Computed values

SrV2TeO8 (C2/m) by r²SCAN shifted to the HSE06 gap => direct absorption onset at α = 1 μm⁻¹ 2.94 eV, theoretical optical absorption onset relative to Eg 0.36 eV, direct absorption onset at α = 10 μm⁻¹ 3.02 eV, direct absorption coefficient at 589 nm 0.00 per μm, ideal solar cell efficiency for a 0.5 μm thick absorber with direct absorption only 4.5 %
Gd2Ir2O7 (Fd-3m) by r2SCAN => D(EF) with spin-orbit interaction 0.37 per eV per atom
Hf-Co-Ni-Al compound HfCoNiAl (F-43m) by r2SCAN => ⟨V_Bader⟩(Hf) 12.9 Å3, ⟨V_Bader⟩(Co) 16.9 Å3, ⟨V_Bader⟩(Ni) 17.1 Å3, ⟨V_Bader⟩(Al) 8.7 Å3
Sm4Si2O7S3 (I41/amd), for T = 300 K by r2SCAN => Λ_median of heat-carrying phonons 7.2 nm, median vg (heat carriers) 2.5 km s⁻¹, median relaxation time of heat-carrying phonons 3.3 ps
Ag-Pd compound AgPd (P3m1) by WC => electronic density of states near the Fermi level (within about 0.2 eV) 0.783 states/eV per atom, average Fermi velocity 4.112 10⁵ m/s
CaCoPH (R-3m) by HSE06 => cell volume per atom 14.3 Å3/atom
ordered Ga0.5Al0.5BN2 (R3m), at a pressure of 10 GPa by HSE06+BSE => binding energy of the lowest zero-momentum exciton 0.468 eV, energy of the lowest optically active exciton 4.545 eV, index of refraction n at a wavelength of 589 nm accounting for electron-hole attraction 2.208
Ba2(BO3)Br (P-3m1) by HSE06 => theoretical energy band gap 4.89 eV
KAu(IO3)4 (C2), point defect V_O, equilibrated with the material's decomposition phases, lattice site 4c (0.03, 0.43, 0.2) by r²SCAN with HSE06 band edges (remark: further charges may be stable) => defect formation energy of the +2 charge state for EF at the valence band edge -2.08 eV, defect formation energy of the +1 charge state for EF at the valence band edge -0.40 eV, defect formation energy of the 0 charge state for EF at the valence band edge 1.33 eV
amorphous Si44Te56 by r²SCAN with HSE06's shift (remark: a learned potential made the glass; this method failed a lab check: Tauc gap, between like materials) => theoretical band gap energy by the Tauc method 1.21 eV
yttrium vanadium selenide YVSe4 (P-1), for T = 300 K by r²SCAN+rVV10 => 3rd-order/2nd-order force ratio in percent for thermal displacements with classical statistics 18, percent of heat-carrying phonon scattering due to four-phonon processes 9, tunnelling contribution as a percentage of thermal conductivity 6
barium strontium oxide Ba2SrO3 (Immm) by r2SCAN => cell volume per atom 19.9 Å3/atom
PbSi4O9 (C2) by r2SCAN => volumetric mass density 4.942 g cm⁻³, average nearest-neighbor distance 1.692 Å, a-axis length 7.053 Å, cell length b 11.11 Å, c lattice constant 4.353 Å, interaxial angle β in the conventional cell 114.1 °
Mo2C (R-3m) by r2SCAN => temperature coefficient of resistivity at room temperature 0.41 % per K, electrical resistivity at 77 K 1.5 uOhm cm, ρ_wire (8 nm, 300 K, best of three axes) 22 uOhm cm, current-weighted average electron MFP ⟨ℓ⟩ at room temperature 6.0 nm, τ_Drude (300 K) 9.1 fs, Wiedemann–Franz estimate of κe at room temperature 51 W/m·K
SmCH (C2/m) by r2SCAN => first-neighbor distance r(C–C) 1.30 Å, nearest-neighbour bond length d(Sm–H) 2.29 Å
BeSeO3·H2O (P212121), N on O's site, site 4a at 0.09 0.09 0.08, in the growth that favours it most by r²SCAN with HSE06 band edges => defect formation energy of the +1 charge state for EF at the valence band edge 3.95 eV, defect formation energy of the 0 charge state for EF at the valence band edge 4.36 eV, defect formation energy of the -1 charge state for EF at the valence band edge 6.66 eV
Ti-Mo-Ni-Pt compound Ti8Mo2NiPt (I4/mmm), +1.5% isotropic strain within the (100) plane by EAM (force field) => lowest zone-center optical phonon frequency (negative if imaginary) 56.03 1/cm
Mg3Zn2STe4 (R3m) by PBEsol => theoretical minimum direct energy gap 0.718 eV
K3TaSeTe3 (R3m), +2.4% [1-100] uniaxial strain, lateral dimensions fixed by r2SCAN => lowest zone-center optical phonon frequency (negative if imaginary) 42.32 1/cm
ZnSnSb2 (I-42d), V on Sn's site, in the growth that favours it most by r²SCAN+rVV10 with HSE06 band edges (remark: further charges may be stable) => defect formation enthalpy with the Fermi energy at midgap 1.22 eV
cubic GaP(110) covered by cubic Laves phase YRh2(110) by r²SCAN+rVV10 with HSE06 band edges (remark: this method failed a lab check: a barrier's change between two metals on one substrate) => Schottky barrier to the conduction band 1.30 eV, Schottky barrier to the valence band 0.915 eV
Ti2Cu3Ga (P4/mmm) by HSE06 (remark: without LO-TO splitting) => highest phonon wavenumber at q = 0 (without LO–TO splitting) 232 1/cm
monolayer SnS stacked on monolayer PtTeS by r²SCAN+rVV10 with HSE06 band edges (remark: unreliable, as it has next to no gap; this method failed a lab check: barrier for holes) => valence band offset ΔEv (positive if lower in SnS) -0.686 eV
strontium lutetium chromium oxide Sr2LuCrO6 (C2/m) by r²SCAN+U => theoretical energy band gap 0.32 eV
Y-Zr-Al compound Y3ZrAl8 (R3m) by r2SCAN => real part ε1 of the complex permittivity for 633 nm light 5.4, absorptive part ε2 of the complex permittivity for 633 nm light 36
C12H10Cl3NO3S (P21/m) by r²SCAN+rVV10 => valence-band separation Ev1 − Ev2 0.03 eV
Ba-Zn-Bi compound Ba2ZnBi2 (Ibam), vanadium substitutional on Zn by HSE06 => E(1+/0) - E_VBM 0.11 eV, E_CBM - E(1+/0) 0.44 eV
Mg4TeSe2S (P-4m2), (001) surface, ending in half a plane of Te over Mg by r²SCAN+rVV10 => perpendicular relaxation of the outermost tellurium atoms away from the slab's central plane 0.21 Å
orthorhombic BaPd(010)/orthorhombic MoP2(010) interface, fit 3 by r²SCAN+rVV10 => interface separation energy 1.21 J m-2, smallest cross-interface atomic separation 3.07 Å, contact potential difference (CPD) -2.81 eV
La2Y2CBi2 (I4/mmm) by r²SCAN+rVV10 => imaginary part of the dielectric constant due to interband transitions at 0.5 eV 38, imaginary part of the dielectric constant due to interband transitions at 0.75 eV 18, imaginary part of the dielectric constant due to interband transitions at 1 eV 11, imaginary part of the dielectric constant due to interband transitions at 1.25 eV 8.9, imaginary part of the dielectric constant due to interband transitions at 1.5 eV 7.4, imaginary part of the dielectric constant due to interband transitions at 2 eV 8.0
wurtzite silicon carbide, temperature: 300 by Boltzmann equation in the hybrid HSE06 => average lattice thermal conductivity at room temperature from the Boltzmann transport equation (HSE06) 529.90 W/m·K, lowest directional lattice thermal conductivity at room temperature from the Boltzmann transport equation with HSE06 481.70 W/m·K, highest-to-lowest directional ratio of lattice thermal conductivity κl at room temperature obtained by solving the BTE with HSE06 1.15, mean relative phonon linewidth at room temperature (BTE, HSE06) 0.13 %, wave-like tunneling fraction of κL at room temperature from the Boltzmann transport equation with HSE06 0.01 % [experiment: SiC (phase not stated): thermal conductivity = 4.9 W/(cm K) (substrate)]
barium zinc germanide Ba2Zn2Ge (C2/m) by r2SCAN => ⟨V_Bader⟩(Ba) 31.4 Å3, ⟨V_Bader⟩(Zn) 29.7 Å3, ⟨V_Bader⟩(Ge) 32.8 Å3